DFT results

DFT (LDA) gives the molybdenum tungsten oxide MoWO5 (space group I4mm) a unit-cell volume (Z = 2) of 242.2 Å³.